Computed values

[DFT (r2SCAN)] OsSeS (space group No. 198): magnetic moment per formula unit = 0.00 μB